Simulation summary

crystal	space group	functional	remark	result
GeHf4Si	I422, #97	DFT (r2SCAN)	-	cell volume V 225.3 Å³; number of formula units Z 2
In3P2As	I-4m2	DFT (PBE)	-	unit cell volume 329.6 Å³; number of formula units Z 2
Zn2CdHg3Te6	Cm	DFT (r2SCAN)	-	unit-cell volume 792.3 Å³; number of formula units Z 2; volume per atom 33.01 Å³
AlBPSb	P3m1, #156	SevenNet-l3i5 (machine-learned potential)	-	volume of the unit cell 78.48 Å³; number of atoms in the cell 4
NiO3V	C2/m, #12	DFT (r2SCAN)	-	cell volume (Z = 4) 269.6 Å³
Ca3MoO6	P21/c, #14	DFT (r2SCAN)	-	cell volume 255.6 Å³; number of formula units Z 2; volume per atom 12.78 Å³
Co2RuTa2V	C2/m, #12	WC	-	conventional cell volume (12 atoms) 162.8 Å³
In5P2As2Sb	Cm	PET-OMat-S (machine-learned potential)	-	cell volume 591.1 Å³; number of formula units Z 2
Co2FeSe4	C2/m, #12	DFT (r2SCAN)	-	unit cell volume (14 atoms) 243.9 Å³
O2Sn	I-42d, #122	revPBE+D3(BJ)	doubtful: it relaxed to a cell whose proportions differ from the given one's by over 8%	cell volume (12 atoms) 248.1 Å³; volume per atom 20.68 Å³
BN2Sb	Amm2, #38	rev-vdW-DF2	-	conventional cell volume 406.9 Å³; number of formula units Z 8
BBeZn	F-43m, #216	hybrid DFT (HSE06)	-	cell volume V (Z = 4) 122.1 Å³
WTc3	P63/mmc	DFT (r2SCAN)	-	conventional cell volume (Z = 2) 117.4 Å³
CdF6Sn	R-3, #148	DFT (PBEsol)	-	conventional cell volume (hexagonal axes) 364.6 Å³; number of atoms in the cell 24
Ag2InSe6Sr2Y	Cm, #8	SevenNet-l3i5 (machine-learned potential)	-	volume of the conventional unit cell 631.6 Å³; number of atoms in the cell 24
Al7P2As3Sb2	R3m	GFN1-xTB (tight binding)	-	volume of the unit cell (hexagonal axes, 42 atoms) 943.1 Å³
CuNpTe2	P21/c, #14	PET-OMat-S (machine-learned potential)	doubtful: it relaxed to a cell whose proportions differ from the given one's by over 8%	volume of the unit cell 422.6 Å³; number of formula units Z 4
CuRbSe2	P4/mbm, #127	DFT (r2SCAN)	-	volume of the unit cell 225.3 Å³; number of atoms in the cell 8
HfN2VZr	Cm, #8	DFT (PBEsol)	-	unit-cell volume 249.8 Å³; number of formula units Z 4; volume per atom 12.49 Å³
BaGa2MgZn	I-4m2, #119	DFT (PBEsol)	-	unit cell volume (Z = 2) 230.1 Å³
BiO3Rb	Pm-3m, #221	PET-OMat-S (machine-learned potential)	-	unit cell volume 81.67 Å³; number of formula units Z 1; volume per atom 16.33 Å³
BrCl3Na4	Pm-3m, #221	r2SCAN-L	-	volume of the conventional unit cell (8 atoms) 178.6 Å³; volume per atom 22.32 Å³
Ag2Cl6GePb	R3, #146	r2SCAN+rVV10	-	conventional cell volume (hexagonal axes) 788.3 Å³; number of atoms in the cell 30; volume per atom 26.28 Å³
Al2CHf4N	P-3m1, #164	PET-MAD-S 1.6 (machine-learned potential)	-	unit cell volume (Z = 1) 128.0 Å³; volume per atom 16.00 Å³